- K3Ca2SnCl9 in P-3m1, trigonal: r²SCAN+rVV10 formation energy -2.22 eV atom⁻¹
- CrV2Se2S4 in Pc: r²SCAN+rVV10 D_calc 4.44 g/cm^3
- Fe5O8 in C2/m, monoclinic: r²SCAN cohesive energy 5.11 eV atom⁻¹
- BaIn11 in I41/amd, tetragonal: r²SCAN Ba-5d N(E_F) per eV per Ba atom 0.46, In-5s N(E_F) per eV per In atom 0.13, In-5p N(E_F) per eV per In atom 0.29
- GdIn3O6 in Ibca, orthorhombic: r²SCAN (remark: the magnetic order is undecided) net magnetization 0.70 μ_B/atom
- copper indium sulfide(11-20) slab in R3m, rhombohedral, thickness t = 9.7 Å: r²SCAN surface ionization energy 4.72 eV; vs expt.: CuInS2 (I-42d): surface ionisation energy 5.05 eV
- W5SiB18 in P3m1, trigonal, dilute Si impurity: r²SCAN (remark: with the Si on B) E_sol(dopant) at the solubility limit 2.80 eV
- YScAu2Ge2 in P3m1, trigonal, biaxially strained by +0.8% in the (0001) plane: PET-OMat-S (machine-learned potential) (remark: without LO-TO splitting) maximum zone-center phonon frequency (no LO-TO splitting) 220 1/cm
- HfPt2NiGe2 in P-4m2, tetragonal: MS1 (remark: doubtful: it includes the strain energy of another functional's geometry) formation energy -0.51 eV atom⁻¹
- LuAg4 in I4/m, (110) surface: r²SCAN surface energy γ 1.28 J/m²
- SrPdAu2 in R-3m, rhombohedral: r²SCAN plasma frequency 4.19 eV, Fermi velocity v_F (rms) 6.85 ×10⁵ m/s, λ × ρ_0 20.5 ×10⁻¹⁶ Ω m², ħω_p,min 3.69 eV, ω_p,max 4.41 eV, ρλ product along the best axis 19.8 ×10⁻¹⁶ Ω m²
- Ho2CuB4O10 in P21/c: HSE06 (remark: 4f levels left out) calculated bandgap energy 3.83 eV